Calculations on AgInMo2O8 (C2) with r²SCAN yield a Bader partial charge averaged over Ag sites of 0.82 e, a Bader partial charge averaged over In sites of 2.07 e, a Bader partial charge averaged over Mo sites of 2.79 e and a Bader partial charge averaged over O sites of -1.06 e.
Calculations on LuInF6 (Fm-3m) with r²SCAN shifted to the HSE06 gap yield an absorption threshold for vertical transitions at α = 10 μm⁻¹ of 9.09 eV, an optical absorption coefficient for vertical transitions at a wavelength of 589 nm of 0.00 per μm and a limiting efficiency of a 0.5-micrometre-thick solar cell based on the direct absorption spectrum of 0.0 %.
With r²SCAN+rVV10 with HSE06 band edges, we obtain for a vacant Mg site (Va_{Mg}) in Na14Mg2Te9 (P-3) (optimal growth conditions for forming the defect) (remark: further charges may be stable) a ΔE_f(q = +3) with the Fermi energy at the VBM of 1.35 eV, a ΔE_f(q = +2) with the Fermi energy at the VBM of 1.04 eV, a ΔE_f(q = +1) with the Fermi energy at the VBM of 1.82 eV, a ΔE_f(q = 0) with the Fermi energy at the VBM of 2.34 eV, a ΔE_f(q = -1) with the Fermi energy at the VBM of 2.92 eV and a ΔE_f(q = -2) with the Fermi energy at the VBM of 4.79 eV.
Calculations on the Si-F pair (Si_{Ga}–F_{O}) in β-gallia with HSE yield a complex binding energy (F_{O}^{+1} + Si_{Ga}^{+1} → (F_{O}-Si_{Ga})^{+2}, positive if bound) of -0.72 eV.
Calculations on Ca2RuZn3 (R-3m) with r²SCAN yield a mean Ca Bader volume of 13.8 Å3, a mean Ru Bader volume of 25.5 Å3 and a mean Zn Bader volume of 19.4 Å3.
Calculations on orthorhombic ruthenium diboride with r²SCAN yield a lowest Γ-point phonon frequency excluding acoustic modes (imaginary reported as negative) of 138.4 cm⁻¹.
Calculations on Ta3VMo4 (P4/mmm) with r²SCAN yield a formation energy per atom of -0.2 eV per atom.
With r²SCAN, we obtain for ZrCuSi (I4/mmm) an Im ε_inter at ħω = 3 eV of 14 and an Im ε_inter at ħω = 5 eV of 9.8.